Computed values

Crystal  Space group  Case  Theory  Remark  Result
C₁₆H₁₂F₃NO₄S  P1̄, triclinic  -  r2SCAN+rVV10  -  magnitude of the S quadrupole coupling constant 13.3 MHz; highest-frequency S NQR line 6.68 MHz
TlInB₂O₆  R3̄, rhombohedral  (112̄0)-plane biaxial strain: -3%, cell clamped out of plane  BLYP  -  calculated minimum direct band gap 2.733 eV
AlPSnS  P3m1, trigonal  -  rev-vdW-DF2  -  formation energy per atom -0.44 eV atom⁻¹
Zn₃HgW₂O₈  P1, triclinic  uniaxial [001] strain of +2.4%, laterally clamped  PBEsol  -  minimum optical phonon frequency ω_min at the Γ point (imaginary modes negative) 28.97 cm-1; orientationally averaged electronic relative permittivity εr,∞ 6.927; static refractive index n(0) averaged over directions 2.632
C₁₁H₁₃FN₂O₅  P1̄, triclinic  -  r2SCAN+rVV10  -  2p orbital population per C atom (occupied states) 2.5; C 2p-band center vs. VBM (occupied states) -5.22 eV; 1s orbital population per H atom (occupied states) 0.6; H 1s-band center vs. VBM (occupied states) -5.58 eV; 2p orbital population per O atom (occupied states) 4.6; O 2p-band center vs. VBM (occupied states) -3.37 eV
LaPrZr₂O₇  Imma, orthorhombic  -  r2SCAN  -  density-of-states mass of conduction electrons 0.95 m_0; Nc at 300 K 2.3e+19 cm⁻³; energy distance from the lowest conduction band to the next 0.58 eV; hole effective mass 1.8 m_0; hole DOS effective mass 4.1 m_0; VB effective density of states at 300 K 2.1e+20 cm⁻³
orthorhombic ZnGeN₂  -  temperature: 300, grain: 20  Boltzmann equation in r2SCAN  -  directionally averaged lattice thermal conductivity κL at 300 K from the r2SCAN phonon BTE 64.44 W m⁻¹ K⁻¹; minimum over directions of the lattice thermal conductivity κl at 300 K from r2SCAN Boltzmann transport 62.39 W m⁻¹ K⁻¹; ratio of κL in the most conductive direction to that in the least conductive at 300 K (Boltzmann transport, r²SCAN) 1.09; average frequency-normalised phonon linewidth at 300 K (Boltzmann transport, r2SCAN) 0.72 %; coherence fraction κC/(κP + κC) at 300 K from r2SCAN BTE calculations 0.31 %; r2SCAN orientationally averaged lattice thermal conductivity κ_lat for 20 nm grains at 300 K 6.8 W m⁻¹ K⁻¹
Ba₂RuPbS₆  P4/mmm, tetragonal  -  r2SCAN  -  magnetic moment 0.31 Bohr magnetons per atom
AgInSe₂(110)/K₂S(111), coincidence cell 2  -  -  r2SCAN+rVV10  -  ideal work of separation (W_sep) 0.361 J/m²; smallest cross-interface atomic separation 2.41 angstrom; interfacial dipole shift 1.71 eV
Fe(SeO4)F  C2/c  -  r2SCAN+U  without LO-TO splitting  highest Γ-point phonon frequency 927 cm-1
Mn14CoGe  Pm-3m  (100) surface  r2SCAN  -  surface formation energy 1.48 J/m²
MgZrZn₁₀  Pmmm, orthorhombic  -  r2SCAN  -  magnitude of the Zr quadrupole coupling constant 13.6 MHz; highest-frequency Zr NQR line 3.98 MHz
corundum-type Mg₄Nb₂O₉  -  lithium incorporated on the magnesium sublattice (Li_Mg), 4d (1/3, 2/3, z) with z = 0.02  r2SCAN with HSE06 band edges  further charges may be stable  number of unpaired electrons (q = 0) 1; number of unpaired electrons (q = -1) 0.00
Li4(OH)3Cl  P21/m  -  r2SCAN  -  highest polar longitudinal optical phonon frequency 3799 cm-1
MnCr₂Se₃S  Cm, monoclinic  600 K  r2SCAN  -  frequency below which phonons contribute 50% of κL 62 cm-1; frequency below which phonons contribute 90% of κL 129 cm-1
BaPd(PO4)2  C2/m  at 300 K  r2SCAN  -  100 × F_cubic/F_harmonic at classical thermal displacements 14
Ti2V2Ir  I4/mmm  -  r2SCAN  -  small-sphere absorption in water over the 400–700 nm range 11 μm²/μm³; small-sphere absorption in water over the 700–1350 nm range 3.7 μm²/μm³
K₂Cu₂Si₃C  I4mm, tetragonal  -  HSE06  -  hole effective mass (harmonic mean over directions) 0.714 m_0
AlN(0001̄) with a Zr₂Ga overlayer  -  -  r2SCAN  -  interface energy per unit area 0.33 J/m²
CeAu₂Cd  Fm3̄m, cubic  -  r2SCAN  -  spectral position of the reflectivity minimum 430 nm; reflectance at the local minimum of the reflection spectrum 39 %
Sr2YAlTe5  Cmc21  F on Te's site, site 4a at 0 0.5 0.42, in the growth that favours it most  r2SCAN+rVV10 with HSE06 band edges  further charges may be stable  ΔHf (EF = E_VBM + Eg/2) 0.93 eV
C₄H₄BrCsN₂O₃  P2₁/c, monoclinic  -  r2SCAN+rVV10  -  2p orbital population per N atom (occupied states) 3.9; N 2p-band center vs. VBM (occupied states) -6.50 eV; 1s orbital population per H atom (occupied states) 0.6; H 1s-band center vs. VBM (occupied states) -6.66 eV; 4p orbital population per Br atom (occupied states) 5.8; Br 4p-band center vs. VBM (occupied states) -0.33 eV
HfP2S7  Fddd  -  r2SCAN+rVV10  -  calculated direct gap Eg^dir 2.08 eV; calculated Eg^SOC 2.02 eV
Sc₂VO₄(AsO₄)  I4̄m2, tetragonal  n-type carriers  HSE06+SOC  -  thermoelectric power at 600 K and a carrier density of 1e+18 cm⁻³ -658 μV K⁻¹; thermoelectric power at 600 K and a carrier density of 1e+19 cm⁻³ -460 μV K⁻¹; thermoelectric power at 600 K and a carrier density of 1e+20 cm⁻³ -266 μV K⁻¹; thermoelectric power at 600 K and a carrier density of 1e+21 cm⁻³ -102 μV K⁻¹
LaCu₄Al  Cmmm, orthorhombic  -  r2SCAN  -  formation energy per atom -0.28 eV atom⁻¹
MgYZn₂Al  I4̄m2, tetragonal  -  PBEsol  without LO-TO splitting  highest Γ-point phonon frequency 305 cm-1
Ta8VC4S8  R-3m  -  r2SCAN  -  minimum Ta–C interatomic distance 2.20 angstrom; minimum Ta–S interatomic distance 2.47 angstrom; minimum V–S interatomic distance 2.47 angstrom
SrZnO2  R-3m  -  AM05  -  electron effective mass 0.52 m_0
MgAg₂GeS₄  P4̄2m, tetragonal  -  r2SCAN  -  formation energy per atom -0.64 eV atom⁻¹
YAu  Cmcm, orthorhombic  -  r2SCAN  -  a 3.741 angstrom; unit-cell parameter b 10.97 angstrom; length of lattice vector c 4.637 angstrom; mass density 9.976 g/cm3; average nearest-neighbor distance 3.009 angstrom
SrCdBiH  P4/nmm  -  r2SCAN  -  hole eff. mass (ab plane) 0.44 m_0; hole effective mass along [001] 2.2 m_0
Ta2CrMn3  R-3m  spins 120° order  LDA  -  maximum site-projected spin moment 0.000 Bohr magnetons